Au2 Ba1 Cu3 (P6/mmm) by HSE06 => calculated band-gap energy 0.0 eV
DyNiSb(110) (F-43m)/Ba2BiSbO6(10-14) (R-3) junction by r²SCAN+rVV10 => work of interfacial separation 2.19 J m-2, closest atomic contact across the interface 2.03 Å, interfacial dipole shift 0.356 eV
2D heterostructure MoO3/Bi2Te2Se by r²SCAN+rVV10 (remark: unreliable, as it has next to no gap) => Eb 11.96 meV Å⁻²
As2 Li3 Tb1 (P-3m1) by r2SCAN => distance between the nearest lithium and arsenic atoms 2.54 Å, first-neighbor distance r(Li–Li) 2.63 Å, distance between the nearest terbium and arsenic atoms 2.98 Å